Simulation summary

DFT-r2SCAN run on Y4Ni4Ga (C2/m) finished: elastic constant (C11) = 105 GPa, elastic constant (C12) = 76.3 GPa, elastic constant (C13) = 75.5 GPa, elastic constant (C22) = 123 GPa, elastic constant (C23) = 88.6 GPa, elastic constant (C33) = 102 GPa
DFT-r2SCAN run on Zn2Pd3Y (P63/mmc, no. 194) finished: permittivity at 633 nm (ε1) = -4.8, permittivity at 633 nm (ε2) = 8.1